formula & symmetry & method & energy above the convex hull [meV atom⁻¹] & cohesive energy (E$_{coh}$) [eV/atom] & N(E$_{F}$) [per eV per atom] & γ$_{band}$ [mJ/(mol K²)] & mass density [g cm⁻³] \\
\hline
Ga3 In2 Sr3 & Cmcm & DFT-r2SCAN & 44 & 2.89 & 0.29 & 5.44 & 5.27 \\
Gd1 Ru1 Si1 & P4/nmm & DFT-r2SCAN & 0.0 & 5.85 & 0.48 & 3.42 & 8.08 \\